Computed values

- Zn0.625Cd0.375S0.3125Se0.6875/Hg0.1875Zn0.8125Se on GaAs(001): HSE06 with spin–orbit coupling conduction-band offset (Hg0.1875Zn0.8125Se minus Zn0.625Cd0.375S0.3125Se0.6875) -0.107 eV, valence-band offset (Zn0.625Cd0.375S0.3125Se0.6875 minus Hg0.1875Zn0.8125Se) -0.257 eV, computed Eg(Zn0.625Cd0.375S0.3125Se0.6875) 2.023 eV, computed Eg(Hg0.1875Zn0.8125Se) 1.659 eV
- Hg0.3125Cd0.6875Se0.375Te0.625/Cd0.3125Mg0.6875Te heterojunction, (110) orientation, at the in-plane lattice constant of CdTe: HSE06 with spin–orbit coupling conduction-band offset (Cd0.3125Mg0.6875Te minus Hg0.3125Cd0.6875Se0.375Te0.625) 1.391 eV, valence-band offset (Hg0.3125Cd0.6875Se0.375Te0.625 minus Cd0.3125Mg0.6875Te) 0.423 eV, computed Eg(Hg0.3125Cd0.6875Se0.375Te0.625) 0.477 eV, computed Eg(Cd0.3125Mg0.6875Te) 2.292 eV
- In0.25Al0.5Ga0.25Sb/AlAs0.125Sb0.875 heterojunction, (001) orientation, at the in-plane lattice constant of GaSb: HSE06 with spin–orbit coupling conduction-band offset (AlAs0.125Sb0.875 minus In0.25Al0.5Ga0.25Sb) 0.033 eV, valence-band offset (In0.25Al0.5Ga0.25Sb minus AlAs0.125Sb0.875) 0.367 eV, computed Eg(In0.25Al0.5Ga0.25Sb) 1.108 eV, computed Eg(AlAs0.125Sb0.875) 1.508 eV
- β-Al1.5In0.25Ga0.25O3/β-AlGaO3 heterojunction, (001) orientation, at the in-plane lattice constant of β-AlGaO3: a dielectric-dependent hybrid with spin–orbit coupling conduction-band offset (β-AlGaO3 minus β-Al1.5In0.25Ga0.25O3) 0.0703 eV, computed Eg(β-Al1.5In0.25Ga0.25O3) 6.37 eV, computed Eg(β-AlGaO3) 6.35 eV
- Ge/Si0.9375Sn0.0625 on Ge(001): HSE06 with spin–orbit coupling conduction-band offset (Si0.9375Sn0.0625 minus Ge) -0.634 eV, valence-band offset (Ge minus Si0.9375Sn0.0625) 0.463 eV, computed Eg(Ge) 0.716 eV, computed Eg(Si0.9375Sn0.0625) 0.545 eV
- ZnSe0.9375Te0.0625/Zn0.25Cd0.75S heterojunction, (001) orientation, at the in-plane lattice constant of ZnSe: HSE06 with spin–orbit coupling conduction-band offset (Zn0.25Cd0.75S minus ZnSe0.9375Te0.0625) -0.633 eV, valence-band offset (ZnSe0.9375Te0.0625 minus Zn0.25Cd0.75S) 0.741 eV, computed Eg(ZnSe0.9375Te0.0625) 2.180 eV, computed Eg(Zn0.25Cd0.75S) 2.288 eV
- GaAs0.3125Sb0.6875/AlAs0.75Sb0.25 heterojunction, (001) orientation, at the in-plane lattice constant of InP: HSE06 with spin–orbit coupling conduction-band offset (AlAs0.75Sb0.25 minus GaAs0.3125Sb0.6875) 0.0597 eV, valence-band offset (GaAs0.3125Sb0.6875 minus AlAs0.75Sb0.25) 0.788 eV, computed Eg(GaAs0.3125Sb0.6875) 0.652 eV, computed Eg(AlAs0.75Sb0.25) 1.50 eV
- zinc selenide/Si0.03125Ge0.96875 heterojunction, (110) orientation, at the in-plane lattice constant of Ge: HSE06 with spin–orbit coupling (remark: this method failed a lab check: barrier for electrons) conduction-band offset (Si0.03125Ge0.96875 minus ZnSe) -0.039 eV
- In0.875Ga0.125As0.5P0.5/In0.875Al0.125As0.375P0.625 on GaAs0.5625Sb0.4375(110): HSE06 with spin–orbit coupling conduction-band offset (In0.875Al0.125As0.375P0.625 minus In0.875Ga0.125As0.5P0.5) 0.202 eV, valence-band offset (In0.875Ga0.125As0.5P0.5 minus In0.875Al0.125As0.375P0.625) 0.140 eV, computed Eg(In0.875Ga0.125As0.5P0.5) 0.903 eV, computed Eg(In0.875Al0.125As0.375P0.625) 1.244 eV
- GaAs0.9375Sb0.0625/In0.3125Ga0.6875P heterojunction, (001) orientation, at the in-plane lattice constant of GaAs: HSE06 with spin–orbit coupling conduction-band offset (In0.3125Ga0.6875P minus GaAs0.9375Sb0.0625) 0.319 eV, valence-band offset (GaAs0.9375Sb0.0625 minus In0.3125Ga0.6875P) 0.508 eV, computed Eg(GaAs0.9375Sb0.0625) 1.133 eV, computed Eg(In0.3125Ga0.6875P) 1.960 eV
- β-AlGaO3/β-Al1.25In0.25Ga0.5O3 heterojunction, (001) orientation, at the in-plane lattice constant of β-AlGaO3: a dielectric-dependent hybrid with spin–orbit coupling conduction-band offset (β-Al1.25In0.25Ga0.5O3 minus β-AlGaO3) -0.307 eV, computed Eg(β-AlGaO3) 6.349 eV, computed Eg(β-Al1.25In0.25Ga0.5O3) 6.066 eV
- KNbO3/Ba0.5Pb0.5Hf0.75Ti0.25O3 on KNbO3(001): a dielectric-dependent hybrid with spin–orbit coupling (remark: this method failed a lab check: barrier for electrons) conduction-band offset (Ba0.5Pb0.5Hf0.75Ti0.25O3 minus KNbO3) 1.427 eV
- In0.9375Al0.0625P/In0.5625Al0.4375As heterojunction, (001) orientation, at the in-plane lattice constant of InP: HSE06 with spin–orbit coupling conduction-band offset (In0.5625Al0.4375As minus In0.9375Al0.0625P) 0.058 eV, valence-band offset (In0.9375Al0.0625P minus In0.5625Al0.4375As) -0.248 eV, computed Eg(In0.9375Al0.0625P) 1.483 eV, computed Eg(In0.5625Al0.4375As) 1.293 eV
- Si0.125Ge0.875/Si0.375Ge0.625 heterojunction, (001) orientation, at the in-plane lattice constant of Si0.5Ge0.5: HSE06 with spin–orbit coupling conduction-band offset (Si0.375Ge0.625 minus Si0.125Ge0.875) -0.102 eV, valence-band offset (Si0.125Ge0.875 minus Si0.375Ge0.625) 0.261 eV, computed Eg(Si0.125Ge0.875) 0.777 eV, computed Eg(Si0.375Ge0.625) 0.936 eV
- Al0.875Ga0.125N/AlN on AlN(0001): HSE06 with spin–orbit coupling conduction-band offset (AlN minus Al0.875Ga0.125N) 0.272 eV, computed Eg(Al0.875Ga0.125N) 5.327 eV, computed Eg(AlN) 5.636 eV
- Al0.25Ga0.75N/Al0.75Ga0.25N on GaN(0001): HSE06 with spin–orbit coupling conduction-band offset (Al0.75Ga0.25N minus Al0.25Ga0.75N) 0.635 eV, computed Eg(Al0.25Ga0.75N) 3.683 eV, computed Eg(Al0.75Ga0.25N) 4.544 eV
- ZnSe0.625Te0.375/Zn0.4375Cd0.1875Mg0.375Se0.75Te0.25 heterojunction, (001) orientation, at the in-plane lattice constant of InP: HSE06 with spin–orbit coupling conduction-band offset (Zn0.4375Cd0.1875Mg0.375Se0.75Te0.25 minus ZnSe0.625Te0.375) -0.117 eV, valence-band offset (ZnSe0.625Te0.375 minus Zn0.4375Cd0.1875Mg0.375Se0.75Te0.25) 0.367 eV, computed Eg(ZnSe0.625Te0.375) 1.838 eV, computed Eg(Zn0.4375Cd0.1875Mg0.375Se0.75Te0.25) 2.088 eV
- aluminum antimonide/Al0.125Ga0.875Sb heterojunction, (110) orientation, at the in-plane lattice constant of Al0.125Ga0.875Sb: HSE06 with spin–orbit coupling conduction-band offset (Al0.125Ga0.875Sb minus AlSb) -0.367 eV, valence-band offset (AlSb minus Al0.125Ga0.875Sb) -0.371 eV, computed Eg(AlSb) 1.449 eV, computed Eg(Al0.125Ga0.875Sb) 0.711 eV
- InAs0.25Sb0.75/In0.625Al0.375Sb heterojunction, (001) orientation, at the in-plane lattice constant of InAs0.25Sb0.75: HSE06 with spin–orbit coupling (remark: a layer has next to no gap) conduction-band offset (In0.625Al0.375Sb minus InAs0.25Sb0.75) 0.712 eV, valence-band offset (InAs0.25Sb0.75 minus In0.625Al0.375Sb) 0.055 eV, computed Eg(InAs0.25Sb0.75) -0.051 eV, computed Eg(In0.625Al0.375Sb) 0.715 eV
- In0.875Al0.125As/AlP0.1875Sb0.8125 on Al0.9375Ga0.0625Sb(001): HSE06 with spin–orbit coupling conduction-band offset (AlP0.1875Sb0.8125 minus In0.875Al0.125As) 0.982 eV, valence-band offset (In0.875Al0.125As minus AlP0.1875Sb0.8125) -0.118 eV, computed Eg(In0.875Al0.125As) 0.356 eV, computed Eg(AlP0.1875Sb0.8125) 1.221 eV
- In0.4375Ga0.5625As/GaAs0.5Sb0.5 heterojunction, (001) orientation, at the in-plane lattice constant of In0.5Al0.5As: HSE06 with spin–orbit coupling conduction-band offset (GaAs0.5Sb0.5 minus In0.4375Ga0.5625As) 0.459 eV, valence-band offset (In0.4375Ga0.5625As minus GaAs0.5Sb0.5) -0.350 eV, computed Eg(In0.4375Ga0.5625As) 0.645 eV, computed Eg(GaAs0.5Sb0.5) 0.754 eV
- β-Ga2O3/β-Al0.25Ga1.75O3 on β-AlIn0.5Ga0.5O3(001): a dielectric-dependent hybrid with spin–orbit coupling conduction-band offset (β-Al0.25Ga1.75O3 minus β-Ga2O3) 0.172 eV, computed Eg(β-Ga2O3) 4.89 eV, computed Eg(β-Al0.25Ga1.75O3) 5.05 eV
- Zn0.8125Mg0.1875Se/Zn0.25Mg0.75S0.9375Te0.0625 on ZnSe(001): HSE06 with spin–orbit coupling conduction-band offset (Zn0.25Mg0.75S0.9375Te0.0625 minus Zn0.8125Mg0.1875Se) 0.351 eV, valence-band offset (Zn0.8125Mg0.1875Se minus Zn0.25Mg0.75S0.9375Te0.0625) 0.558 eV, computed Eg(Zn0.8125Mg0.1875Se) 2.490 eV, computed Eg(Zn0.25Mg0.75S0.9375Te0.0625) 3.399 eV
- β-Al0.25In0.25Ga1.5O3/β-Al1.25Ga0.75O3 heterojunction, (001) orientation, at the in-plane lattice constant of β-Al0.25Ga1.75O3: a dielectric-dependent hybrid with spin–orbit coupling conduction-band offset (β-Al1.25Ga0.75O3 minus β-Al0.25In0.25Ga1.5O3) 1.090 eV, computed Eg(β-Al0.25In0.25Ga1.5O3) 5.082 eV, computed Eg(β-Al1.25Ga0.75O3) 6.407 eV